Computed values

Q: What does PET-OMAD-S (machine-learned potential) give for CdSnAsSb (I2_12_12_1)?
A: The unit-cell volume is 496.1 Å³, the number of atoms in the cell is 16 and the volume per atom is 31.01 Å³.

Q: What does PBE+D3 give for RbInCu2O4 (Amm2)?
A: The unit-cell volume is 231.8 Å³, the number of atoms in the cell is 16 and the volume per atom is 14.49 Å³.